First-principles data

| Crystal | Symmetry | Method | Result |
|---|---|---|---|
| BiCuNi | P4/nmm | DFT (r2SCAN) | unscreened free-carrier plasma energy ħω_p 5.10 eV; minimum principal-axis bare plasma energy ħω_p,min 5.02 eV; first (lowest) plasmon energy 14.24 eV; negative of the ratio of the real to the imaginary part of the permittivity at 633 nm 0.02; solar absorptivity of the opaque material 40 %; visible light transmission (VLT) through a 10 nm film 23 % |
| AlNi$_{4}$Sc$_{5}$ | P4/mmm | DFT (r2SCAN) | unscreened free-carrier plasma energy ħω_p 5.14 eV; minimum principal-axis bare plasma energy ħω_p,min 4.32 eV; first (lowest) plasmon energy 13.60 eV; solar absorptivity of the opaque material 43 %; visible light transmission (VLT) through a 10 nm film 39 %; width of the hyperbolic frequency range 0.00 eV |
| InZnAu$_{4}$Cu$_{2}$ | R$\bar{3}$m | DFT (r2SCAN) | unscreened free-carrier plasma energy ħω_p 8.13 eV; minimum principal-axis bare plasma energy ħω_p,min 7.64 eV; negative of the ratio of the real to the imaginary part of the permittivity at 633 nm 2.9; solar absorptivity of the opaque material 19 %; visible light transmission (VLT) through a 10 nm film 48 %; width of the hyperbolic frequency range 0.00 eV |
| GaPd$_{2}$Y | R$\bar{3}$m | DFT (r2SCAN) | unscreened free-carrier plasma energy ħω_p 6.34 eV; minimum principal-axis bare plasma energy ħω_p,min 4.60 eV; first (lowest) plasmon energy 12.31 eV; negative of the ratio of the real to the imaginary part of the permittivity at 633 nm 0.32; solar absorptivity of the opaque material 35 %; visible light transmission (VLT) through a 10 nm film 40 % |
| Sn$_{4}$AlAg$_{3}$Ba$_{2}$ | P$\bar{4}$m2 | DFT (r2SCAN) | unscreened free-carrier plasma energy ħω_p 4.34 eV; minimum principal-axis bare plasma energy ħω_p,min 2.18 eV; first (lowest) plasmon energy 11.32 eV; solar absorptivity of the opaque material 45 %; visible light transmission (VLT) through a 10 nm film 26 %; width of the hyperbolic frequency range 0.05 eV |
| ZnPdYSi$_{2}$ | I$\bar{4}$m2 | DFT (r2SCAN) | unscreened free-carrier plasma energy ħω_p 4.49 eV; minimum principal-axis bare plasma energy ħω_p,min 4.15 eV; first (lowest) plasmon energy 16.18 eV; interband absorption edge 0.57 eV; solar absorptivity of the opaque material 47 %; visible light transmission (VLT) through a 10 nm film 29 % |
| Pt$_{5}$Pd$_{4}$Co | P4/mmm | DFT (r2SCAN) | unscreened free-carrier plasma energy ħω_p 6.36 eV; minimum principal-axis bare plasma energy ħω_p,min 4.97 eV; negative of the ratio of the real to the imaginary part of the permittivity at 633 nm 0.98; solar absorptivity of the opaque material 23 %; visible light transmission (VLT) through a 10 nm film 19 %; width of the hyperbolic frequency range 0.00 eV |
| Al$_{4}$Au$_{3}$MgSr$_{2}$ | P$\bar{4}$m2 | DFT (r2SCAN) | unscreened free-carrier plasma energy ħω_p 4.94 eV; minimum principal-axis bare plasma energy ħω_p,min 3.60 eV; first (lowest) plasmon energy 12.30 eV; negative of the ratio of the real to the imaginary part of the permittivity at 633 nm 0.65; solar absorptivity of the opaque material 34 %; visible light transmission (VLT) through a 10 nm film 34 % |
| Ga$_{4}$Pt$_{3}$La | P4/mmm | DFT (r2SCAN) | unscreened free-carrier plasma energy ħω_p 5.75 eV; minimum principal-axis bare plasma energy ħω_p,min 4.27 eV; first (lowest) plasmon energy 14.10 eV; negative of the ratio of the real to the imaginary part of the permittivity at 633 nm 1.2; solar absorptivity of the opaque material 32 %; visible light transmission (VLT) through a 10 nm film 45 % |
| Zn$_{3}$IrCa | Cmcm | DFT (r2SCAN) | unscreened free-carrier plasma energy ħω_p 3.86 eV; minimum principal-axis bare plasma energy ħω_p,min 3.73 eV; first (lowest) plasmon energy 12.72 eV; negative of the ratio of the real to the imaginary part of the permittivity at 633 nm 0.36; solar absorptivity of the opaque material 38 %; visible light transmission (VLT) through a 10 nm film 33 % |
| MnFr$_{2}$I$_{6}$ | Fm$\bar{3}$m | r²SCAN+U+rVV10 | unscreened free-carrier plasma energy ħω_p 1.45 eV; first (lowest) plasmon energy 1.33 eV; width Δ(ħω) of the transparency band above the plasmon 0.00 eV; solar absorptivity of the opaque material 79 %; visible light transmission (VLT) through a 10 nm film 88 %; ⟨ε$_{2}$^inter⟩ (800–2500 nm) 7.1 |
| Zn$_{4}$Pt$_{2}$Pd$_{5}$ | C2/m | DFT (r2SCAN) | unscreened free-carrier plasma energy ħω_p 4.86 eV; minimum principal-axis bare plasma energy ħω_p,min 4.02 eV; negative of the ratio of the real to the imaginary part of the permittivity at 633 nm 0.44; solar absorptivity of the opaque material 34 %; visible light transmission (VLT) through a 10 nm film 27 %; width of the hyperbolic frequency range 0.00 eV |